First-principles data

We ran r²SCAN+rVV10 on (SF6)(F2) (R-3) and found that its net magnetic moment μ is 0.00 μB per atom.
When Mo₂MnFe₃ (P6₃/mmc, no. 194) is calculated with r²SCAN+SOC, the magnetic anisotropy constant K is -3.43 MJ/m³ and the net spin magnetization is 0.51 T.
When CaMgS₂ (R3̄m, no. 166) is calculated with r²SCAN, the ΔE (chalcopyrite − this phase) is 165 meV per atom.
When La₃Au₂Ge₄ (C2/m, no. 12) is calculated with r²SCAN, the Fermi-level density of states g(E_F) in the presence of SOC is 0.49 per eV per atom.